Cr(PO4)F (space group C2/c) | r2SCAN + SOC | orbital magnetic moment of chromium with spins along the b axis -0.040 μB
CoNi2Zn4 (space group I4/mmm) | r2SCAN + SOC | m_orb(Co) for M ∥ [1 −1 0] 0.047 μB
ScFeCo2C (space group P4/mmm) | r2SCAN + SOC | orbital moment per Sc atom (M ∥ c) -0.001 μB | orbital moment per Fe atom (M ∥ c) 0.046 μB | orbital moment per C atom (M ∥ c) 0.003 μB | orbital moment of Sc for a-axis magnetisation -0.002 μB
Fe5NiRh2 (space group I4/mmm) | r2SCAN + SOC | orbital moment per Ni atom (M ∥ c) 0.047 μB | orbital moment of Ni for a-axis magnetisation 0.058 μB
Ta2Mn3Si (space group P63/mmc) | r2SCAN + SOC | orbital moment of Ta for a-axis magnetisation -0.009 μB
CrZrSbO6 (space group P42nm) | r2SCAN + SOC | orbital moment per Cr atom (M ∥ c) -0.027 μB | orbital moment of Cr for a-axis magnetisation -0.029 μB
Co2RhIrSe8 (space group P2/m) | r2SCAN + SOC | orbital magnetic moment of cobalt with spins along the b axis 0.080 μB
Zr5VRu4 (space group P4/mmm) | r2SCAN + SOC | orbital moment per V atom (M ∥ c) -0.037 μB | orbital moment of V for a-axis magnetisation -0.038 μB